| crystal | symmetry | case | theory | remark | result |
|---|---|---|---|---|---|
| Ti4RhCo3 | P4/mmm | on the lattice of Sc4RhCo3 | PBEsol+SOC | - | computed band gap 0.0 eV |
| HgSb4Se7 | P-3m1 | - | r2SCAN+rVV10 | - | volume 26 Å³ per atom |
| GaSrCaSi | Amm2 | - | DFT-LDA | - | density of states within about 0.2 eV of the Fermi level 0.408 states/eV per atom |
| IrLa6O12 | R-3 | (11-20) surface plane, terminated by La over O | r2SCAN meta-GGA | - | outer atoms move out from slab middle (La) -0.16 Å |
| InNi2Er4Ge4 | C2/m | - | r2SCAN meta-GGA | - | mean Bader charge (Er) 1.52 e; mean Bader charge (Ni) -0.57 e; mean Bader charge (In) -0.50 e; mean Bader charge (Ge) -1.11 e |
| InLa2 | P-6m2 | - | r2SCAN meta-GGA | With all its spins parallel, the crystal lies 9.4 meV per spin above this order in r2SCAN, which is far more than in the model. So its spins don't follow the model, and none of these values can be relied on | Curie Weiss temperature 498 K |
| NpKF6 | P-31c | - | r2SCAN+U | - | electrons per atom (filled shells, K 3p) 6.0; band centre from the valence band top (filled shells, K 3p) -10.72 eV; electrons per atom (filled shells, Np 6d) 1.3; band centre from the valence band top (filled shells, Np 6d) -4.07 eV; electrons per atom (filled shells, Np 5f) 3.4; band centre from the valence band top (filled shells, Np 5f) -1.80 eV |
| orthorhombic perovskite RhSrO3 | - | - | r2SCAN meta-GGA | - | magnetisation 0.19 T; spin polarisation at Fermi level -100 % |
| Ca2Au2InGa3 | Cm | - | r2SCAN meta-GGA | - | volume 21 Å³ per atom |
| Sr2RuPt3Ge4 | P-4m2 | - | r2SCAN meta-GGA | - | width of hyperbolic range 0.00 eV; mean interband ε2 from 800 to 2500 nm 36 |
| Sn6MgBa2 | P-3m1 | (11-20) surface plane, 6.9 Å slab | r2SCAN meta-GGA | - | mean distance to the nearest neighbour 3.047 Å; distance between the film's outermost nuclei 6.255 Å; shortest distance between two atoms 2.878 Å |
| SrY4Pd5 | P4/mmm | - | r2SCAN meta-GGA | - | permittivity at 633 nm (ε1) -6.8; permittivity at 633 nm (ε2) 9.8 |